DFT results

Formula & Symmetry & Theory & Result \\
\hline
Ir$_2$FeTi & P4/mmm & r2SCAN meta-GGA & absorption cross section per unit volume of a small sphere in water from 400 to 700 nm 6.9 μm²/μm³; absorption cross section per unit volume of a small sphere in water from 700 to 1350 nm 3.8 μm²/μm³ \\
Y2NiCu & P21/m & r2SCAN meta-GGA & density of states at the Fermi energy 0.61 per eV per atom \\
Ru$_6$TaY$_5$ & Immm & r2SCAN meta-GGA & absorption cross section per unit volume of a small sphere in water from 400 to 700 nm 15 μm²/μm³; absorption cross section per unit volume of a small sphere in water from 700 to 1350 nm 7.8 μm²/μm³ \\
Mg$_2$Li$_2$S$_3$ & R-3m & HSE06+D3 & E$_f$ -1.6 eV atom⁻¹ \\